r2SCAN meta-GGA predicts that Ir3Si4 (space group R-3m) has a V/N of 15.3 Å³ per atom.